First-principles data

[r2SCAN+D3(BJ)] LaAlS3 (Pm-3m): unit-cell volume (5 atoms) = 99.61 Å³
[r2SCAN+rVV10] FeRuP3 (C2/m): unit-cell volume (20 atoms) = 276.0 Å³
[r2SCAN+D3(BJ)] TiSn3SSe7 (P3m1): unit-cell volume (12 atoms) = 298.2 Å³
[r2SCAN] Sr3Fe2PbO9 (P-3m1): unit-cell volume (15 atoms) = 187.7 Å³
[PBEsol] CsRb4CuSb2 (R-3m): unit-cell volume (hexagonal axes, 24 atoms) = 940.2 Å³, volume per atom = 39.18 Å³
[PBE] SiGe (Pmma): unit-cell volume = 176.8 Å³, number of formula units Z = 4, volume per atom = 22.10 Å³
[r2SCAN] Sr2ScPt4Si3 (P-4m2): unit-cell volume = 192.6 Å³, number of formula units Z = 1
[r2SCAN] Hg3Pb2S2Te3 (Cm): unit-cell volume (20 atoms) = 670.4 Å³
[r2SCAN] MgIr2 (P63/mmc): unit-cell volume (Z = 4) = 193.9 Å³, volume per atom = 16.16 Å³
[HISS] YPd2Al3 (P6/mmm): unit-cell volume = 104.5 Å³, number of atoms in the cell = 6
[HISS] FeIr2Rh2 (Cm) (remark: not the ground state): unit-cell volume = 135.6 Å³, number of atoms in the cell = 10
[PBE] wurtzite AlN (P63mc): unit-cell volume = 42.58 Å³, number of atoms in the cell = 4
[r2SCAN+rVV10] Sr2LaTaO6 (P21/c): unit-cell volume (Z = 2) = 298.4 Å³
[r2SCANh] KNO (P21/c): unit-cell volume (12 atoms) = 186.6 Å³
[optB86b-vdW] LuOI (P4/nmm): unit-cell volume (6 atoms) = 136.1 Å³, volume per atom = 22.69 Å³
[r2SCAN] In4PAsBiSb (Pm): unit-cell volume = 508.5 Å³, number of atoms in the cell = 16
[HSE06] Ba7SrPb2Te10 (Amm2): unit-cell volume (40 atoms) = 1654 Å³
[r2SCAN+rVV10] AlB5N4P2 (P-6m2): unit-cell volume (Z = 1) = 143.8 Å³
[r2SCAN+rVV10] Hg2Te (P-4m2): unit-cell volume (Z = 5) = 465.9 Å³
[r2SCAN+rVV10] BaAgS2 (P4/mmm): unit-cell volume (4 atoms) = 102.7 Å³
[HSE06] Ag2AuVSe4 (P-42m) (remark: doubtful: two programs disagree under PBEsol): unit-cell volume = 236.2 Å³, number of atoms in the cell = 8
[PBEsol] Li2AuSn (F-43m): unit-cell volume = 266.9 Å³, number of atoms in the cell = 16
[r2SCAN] Ni3TeO6 (Ia-3): unit-cell volume = 853.6 Å³, number of formula units Z = 8
[r2SCAN] NaCo2CrS4 (R-3m): unit-cell volume (hexagonal axes) = 431.5 Å³, number of atoms in the cell = 24